monoclinic CoIrNi2Si8 in C2/m
functional: GFN1-xTB (tight binding)
remark: doubtful: it relaxed to a cell whose proportions differ from the given one's by over 8%
volume of the conventional unit cell: 360.6 Å³
number of formula units Z: 2
volume per atom: 15.03 Å³

cubic Pa2PbTe in Fm-3m
functional: r2SCAN+rVV10
volume of the conventional unit cell: 440.6 Å³
number of formula units Z: 4

tetragonal CdHgSe2 in P-4m2
functional: PET-OMAD-S (machine-learned potential)
cell volume: 113.8 Å³
number of formula units Z: 1

alpha-Bi
functional: HSE
unit-cell volume (hexagonal axes): 216.0 Å³
number of atoms in the cell: 6
volume per atom: 36.01 Å³

ZrTiSiGe in Pm
functional: GGA-PBEsol
volume of the conventional unit cell: 132.2 Å³
number of formula units Z: 2

monoclinic TaNbN2 in C2
functional: PET-MAD-S 1.6 (machine-learned potential)
unit cell volume: 275.3 Å³
number of formula units Z: 6

FeSiSe in Pmn21
functional: r²SCAN
unit cell volume (Z = 2): 87.36 Å³

Si3GeC6 in Cm
functional: r²SCAN
conventional cell volume: 203.1 Å³
number of atoms in the cell: 20